DFT results

r2SCAN gives CaPt(BO₃)₂ (space group No. 148) a C_v(50 K) of 17 J/(mol K), a C_v(100 K) of 55 J/(mol K), a C_v(200 K) of 115 J/(mol K), a C_v(298 K) of 154 J/(mol K), a C_v(600 K) of 210 J/(mol K) and a C_v(1000 K) of 233 J/(mol K).
r2SCAN+rVV10 predicts that ordered Ga₀.₇₅Al₀.₂₅Sb (space group No. 215) has a C_v(50 K) of 17.4 J/(mol K), a C_v(100 K) of 32.4 J/(mol K), a C_v(200 K) of 43.8 J/(mol K), a C_v(298 K) of 46.8 J/(mol K), a C_v(600 K) of 49.2 J/(mol K) and a C_v(1000 K) of 49.6 J/(mol K).